First-principles data

Ta2CaO6 (#123) by MACE-MPA-0 (machine-learned potential) -> conventional cell volume 124.1 Å³, number of atoms in the cell 9
Pb3Sn9Au2Ni6 (#6) by PET-OMat-S (machine-learned potential) -> conventional cell volume (20 atoms) 424.6 Å³, volume per atom 21.23 Å³
RbBS3 (#14) by LDA -> conventional cell volume (20 atoms) 432.8 Å³, volume per atom 21.64 Å³
Cu10AuAg5 (#71) by EAM (force field) -> conventional cell volume (Z = 2) 454.5 Å³
Bi2GeTe4 (#119) by PET-OMAD-S (machine-learned potential) -> conventional cell volume (Z = 2) 452.2 Å³, volume per atom 32.30 Å³
CrFI2 (Immm) by rev-vdW-DF2 -> conventional cell volume 205.9 Å³, number of formula units Z 2
NbCsO3 (#160) by HSE12 -> conventional cell volume (hexagonal axes) 229.1 Å³, number of atoms in the cell 15
corundum V2O3 (R-3c) by GGA-PBEsol -> conventional cell volume (hexagonal axes) 280.9 Å³, number of atoms in the cell 30
orthorhombic IrV by SevenNet-l3i5 (machine-learned potential) (remark: doubtful: it relaxed to a cell whose proportions differ from the given one's by over 8%) -> conventional cell volume 111.0 Å³, number of formula units Z 4
Zr5Cl4 (#164) by r²SCAN -> conventional cell volume 210.7 Å³, number of atoms in the cell 9
AlFe2TaC2 (#194) by r²SCAN -> conventional cell volume 132.2 Å³, number of formula units Z 2
Cr2C (#140) by HSE -> conventional cell volume (Z = 4) 103.9 Å³
Sn2CaSrO6 (#225) by MACE-MPA-0 (machine-learned potential) -> conventional cell volume 546.7 Å³, number of formula units Z 4
TaPt2 (I4/mmm) by r²SCAN+SOC -> conventional cell volume (Z = 2) 96.71 Å³
CaCs2H4 (#139) by r²SCAN -> conventional cell volume 327.1 Å³, number of atoms in the cell 14, volume per atom 23.36 Å³
RhSc6Te2 (#189) by SevenNet-l3i5 (machine-learned potential) -> conventional cell volume (9 atoms) 199.9 Å³, volume per atom 22.22 Å³
CdK2F2I2 (#123) by SevenNet-l3i5+D3(BJ) (machine-learned potential) -> conventional cell volume (Z = 1) 211.1 Å³, volume per atom 30.15 Å³
In2Sc3N5 (#71) by MACE-MPA-0 (machine-learned potential) -> conventional cell volume 241.6 Å³, number of atoms in the cell 20, volume per atom 12.08 Å³
marcasite-type FeSe2 by r²SCAN -> conventional cell volume (Z = 2) 98.68 Å³, volume per atom 16.45 Å³
Cu6ZnGa (P-6m2) by r²SCAN -> conventional cell volume (Z = 1) 96.31 Å³
TlK2PO4 (#44) by MACE-MPA-0 (machine-learned potential) -> conventional cell volume (16 atoms) 291.3 Å³, volume per atom 18.21 Å³
InWTi2 (#123) by GGA-PBEsol -> conventional cell volume 67.94 Å³, number of atoms in the cell 4
kesterite ZnAg2GeS4 by vdW-DF2 -> conventional cell volume 394.5 Å³, number of formula units Z 2
Mg2PbSiBi4 (I-4) by PET-OMat-S (machine-learned potential) -> conventional cell volume 600.3 Å³, number of formula units Z 2